Calculated properties

Formula & Symmetry & Method & Result \\
\hline
Ta$_2$NbSe$_6$ & C2/m & r2SCAN+rVV10 & stiffness coefficient c$_{44}$ 34.0 GPa; stiffness coefficient c$_{55}$ 38.6 GPa; stiffness coefficient c$_{66}$ 24.6 GPa; stiffness coefficient c$_{15}$ 14.3 GPa; stiffness coefficient c$_{25}$ 7.5 GPa; stiffness coefficient c$_{35}$ 28.4 GPa \\
TaMoO$_4$ & Cmmm & r2SCAN+U & stiffness coefficient c$_{44}$ 54.9 GPa; stiffness coefficient c$_{55}$ 145 GPa; stiffness coefficient c$_{66}$ 24.3 GPa \\
V2(PO4)3 & P21/c & r2SCAN+U & stiffness coefficient c$_{46}$ -8.1 GPa \\
Ag2HfF6 & P-62m & DFT (r2SCAN) & stiffness coefficient c$_{11}$ 123 GPa; stiffness coefficient c$_{12}$ 90.5 GPa; stiffness coefficient c$_{13}$ 57.4 GPa; stiffness coefficient c$_{33}$ 148 GPa; stiffness coefficient c$_{44}$ 14.0 GPa \\
Sc$_3$NiAu$_2$ & P4/mmm & DFT (r2SCAN) & stiffness coefficient c$_{11}$ 163 GPa; stiffness coefficient c$_{12}$ 86.7 GPa; stiffness coefficient c$_{13}$ 96.1 GPa; stiffness coefficient c$_{33}$ 163 GPa; stiffness coefficient c$_{44}$ 46.9 GPa; stiffness coefficient c$_{66}$ 44.8 GPa \\
SrCa$_2$LaSe$_4$ & P2/m & r2SCAN+rVV10 & stiffness coefficient c$_{46}$ 16.2 GPa \\
cubic antiperovskite Ba$_3$BiN & - & r2SCAN+rVV10 & stiffness coefficient c$_{11}$ 84.7 GPa; stiffness coefficient c$_{12}$ 19.5 GPa; stiffness coefficient c$_{44}$ 28.1 GPa \\
Co$_2$AgAl$_3$ & P4/mmm & DFT (r2SCAN) & stiffness coefficient c$_{11}$ 243 GPa; stiffness coefficient c$_{12}$ 89.8 GPa; stiffness coefficient c$_{13}$ 106 GPa; stiffness coefficient c$_{33}$ 194 GPa; stiffness coefficient c$_{44}$ 94.6 GPa; stiffness coefficient c$_{66}$ 111 GPa \\
Co$_3$PdTe$_8$ & C2/m & r2SCAN+rVV10 & stiffness coefficient c$_{46}$ 9.8 GPa \\
YbB4 & P4/mbm & DFT (r2SCAN) & stiffness coefficient c$_{11}$ 426 GPa; stiffness coefficient c$_{12}$ 73.7 GPa; stiffness coefficient c$_{13}$ 15.1 GPa; stiffness coefficient c$_{33}$ 417 GPa; stiffness coefficient c$_{44}$ 99.3 GPa; stiffness coefficient c$_{66}$ 127 GPa \\
KVOF$_3$ & C2/m & r2SCAN+U & stiffness coefficient c$_{11}$ 48.5 GPa; stiffness coefficient c$_{12}$ 13.7 GPa; stiffness coefficient c$_{13}$ 23.5 GPa; stiffness coefficient c$_{22}$ 115 GPa; stiffness coefficient c$_{23}$ 21.1 GPa; stiffness coefficient c$_{33}$ 57.1 GPa \\
HfZrN & P3m1 & DFT (r2SCAN) & stiffness coefficient c$_{11}$ 328 GPa; stiffness coefficient c$_{12}$ 50.7 GPa; stiffness coefficient c$_{13}$ 94.3 GPa; stiffness coefficient c$_{33}$ 342 GPa; stiffness coefficient c$_{44}$ 53.4 GPa; stiffness coefficient c$_{14}$ 40.4 GPa \\
UP2S7 & Fddd & r2SCAN+rVV10 & stiffness coefficient c$_{44}$ 14.0 GPa; stiffness coefficient c$_{55}$ 11.7 GPa; stiffness coefficient c$_{66}$ 10.3 GPa \\
Y$_3$PtAl$_3$ & C2/m & DFT (r2SCAN) & stiffness coefficient c$_{46}$ 12.0 GPa \\
Y$_3$BiO$_6$ & R$\bar{3}$ & DFT (r2SCAN) & stiffness coefficient c$_{11}$ 219 GPa; stiffness coefficient c$_{12}$ 87.8 GPa; stiffness coefficient c$_{13}$ 114 GPa; stiffness coefficient c$_{33}$ 199 GPa; stiffness coefficient c$_{44}$ 55.6 GPa; stiffness coefficient c$_{14}$ 0.1 GPa \\
LaCoF$_5$ & C2/c & r2SCAN+U & stiffness coefficient c$_{11}$ 183 GPa; stiffness coefficient c$_{12}$ 34.7 GPa; stiffness coefficient c$_{13}$ 66.1 GPa; stiffness coefficient c$_{22}$ 120 GPa; stiffness coefficient c$_{23}$ 63.3 GPa; stiffness coefficient c$_{33}$ 110 GPa \\
indium monoselenide & C2/m & r2SCAN+rVV10 & stiffness coefficient c$_{46}$ -7.0 GPa \\
C$_{10}$H$_{20}$O$_2$ & P2$_1$ & r2SCAN+rVV10 & stiffness coefficient c$_{44}$ 6.3 GPa; stiffness coefficient c$_{55}$ 3.5 GPa; stiffness coefficient c$_{66}$ 8.1 GPa; stiffness coefficient c$_{15}$ -0.2 GPa; stiffness coefficient c$_{25}$ 1.1 GPa; stiffness coefficient c$_{35}$ 0.9 GPa \\
CoRh$_2$TiO$_6$ & R3 & r2SCAN+U & stiffness coefficient c$_{11}$ 325 GPa; stiffness coefficient c$_{12}$ 174 GPa; stiffness coefficient c$_{13}$ 185 GPa; stiffness coefficient c$_{33}$ 275 GPa; stiffness coefficient c$_{44}$ 97.3 GPa; stiffness coefficient c$_{14}$ -17.3 GPa \\
LaNb$_2$O$_6$ & C2/m & DFT (r2SCAN) & stiffness coefficient c$_{44}$ 61.0 GPa; stiffness coefficient c$_{55}$ 64.5 GPa; stiffness coefficient c$_{66}$ 45.2 GPa; stiffness coefficient c$_{15}$ 28.2 GPa; stiffness coefficient c$_{25}$ 16.7 GPa; stiffness coefficient c$_{35}$ -10.9 GPa \\
La$_3$Mg$_3$Pd$_2$Au & P$\bar{6}$2m & DFT (r2SCAN) & stiffness coefficient c$_{11}$ 86.1 GPa; stiffness coefficient c$_{12}$ 43.9 GPa; stiffness coefficient c$_{13}$ 54.2 GPa; stiffness coefficient c$_{33}$ 94.0 GPa; stiffness coefficient c$_{44}$ 29.5 GPa \\
NiIr$_3$ & P4/mmm & DFT (r2SCAN) & stiffness coefficient c$_{11}$ 615 GPa; stiffness coefficient c$_{12}$ 162 GPa; stiffness coefficient c$_{13}$ 233 GPa; stiffness coefficient c$_{33}$ 441 GPa; stiffness coefficient c$_{44}$ 240 GPa; stiffness coefficient c$_{66}$ 176 GPa \\
cesium cadmium bromide & P6$_3$/mmc & r2SCAN+rVV10 & stiffness coefficient c$_{11}$ 33.8 GPa; stiffness coefficient c$_{12}$ 11.9 GPa; stiffness coefficient c$_{13}$ 7.8 GPa; stiffness coefficient c$_{33}$ 38.2 GPa; stiffness coefficient c$_{44}$ 1.3 GPa \\
Cu(C4H4N2)(SCN) & P21 & r2SCAN+rVV10 & stiffness coefficient c$_{44}$ 10.7 GPa; stiffness coefficient c$_{55}$ 7.5 GPa; stiffness coefficient c$_{66}$ 5.5 GPa; stiffness coefficient c$_{15}$ -1.5 GPa; stiffness coefficient c$_{25}$ 0.7 GPa; stiffness coefficient c$_{35}$ -8.0 GPa \\
Y$_6$C$_2$AsS$_3$ & C2/m & DFT (r2SCAN) & stiffness coefficient c$_{46}$ -5.7 GPa \\
TiPdZn2 & F-43m & DFT (r2SCAN) & stiffness coefficient c$_{11}$ 155 GPa; stiffness coefficient c$_{12}$ 138 GPa; stiffness coefficient c$_{44}$ 85.0 GPa \\
HfNb$_2$P & Cmcm & DFT (r2SCAN) & stiffness coefficient c$_{11}$ 293 GPa; stiffness coefficient c$_{12}$ 115 GPa; stiffness coefficient c$_{13}$ 127 GPa; stiffness coefficient c$_{22}$ 283 GPa; stiffness coefficient c$_{23}$ 120 GPa; stiffness coefficient c$_{33}$ 323 GPa \\
MnRu$_4$Ga$_3$ & I4/mmm & DFT (r2SCAN) & stiffness coefficient c$_{11}$ 395 GPa; stiffness coefficient c$_{12}$ 109 GPa; stiffness coefficient c$_{13}$ 171 GPa; stiffness coefficient c$_{33}$ 335 GPa; stiffness coefficient c$_{44}$ 145 GPa; stiffness coefficient c$_{66}$ 84.3 GPa \\
C$_9$H$_{17}$NO$_6$ & P2$_1$ & r2SCAN+rVV10 & stiffness coefficient c$_{11}$ 32.1 GPa; stiffness coefficient c$_{12}$ 13.5 GPa; stiffness coefficient c$_{13}$ 25.7 GPa; stiffness coefficient c$_{22}$ 31.9 GPa; stiffness coefficient c$_{23}$ 9.7 GPa; stiffness coefficient c$_{33}$ 47.5 GPa \\
MgCr$_3$Pd$_{12}$ & P4/mmm & DFT (r2SCAN) & stiffness coefficient c$_{11}$ 201 GPa; stiffness coefficient c$_{12}$ 142 GPa; stiffness coefficient c$_{13}$ 142 GPa; stiffness coefficient c$_{33}$ 198 GPa; stiffness coefficient c$_{44}$ 83.5 GPa; stiffness coefficient c$_{66}$ 80.5 GPa \\
C2H20CuLi2N6O22P6 & P-1 & r2SCAN+rVV10 & stiffness coefficient c$_{24}$ -0.2 GPa; stiffness coefficient c$_{25}$ 9.5 GPa; stiffness coefficient c$_{26}$ 3.7 GPa; stiffness coefficient c$_{34}$ -4.5 GPa; stiffness coefficient c$_{35}$ 5.9 GPa; stiffness coefficient c$_{36}$ 4.8 GPa \\
HfCoPtZn & F$\bar{4}$3m & DFT (r2SCAN) & stiffness coefficient c$_{11}$ 223 GPa; stiffness coefficient c$_{12}$ 152 GPa; stiffness coefficient c$_{44}$ 91.0 GPa \\